crystal, space group, functional, result
Cs4BeSb2, R-3m, r²SCAN, lowest optical phonon at the zone centre (negative if imaginary) 24.70 cm⁻¹; mean electronic relative permittivity 4.535; long-wavelength refractive index (mean over directions) 2.130
InGa3Al4N2As6, Cm, SevenNet-0 (machine-learned potential), lowest optical phonon at the zone centre (negative if imaginary) 41.56 cm⁻¹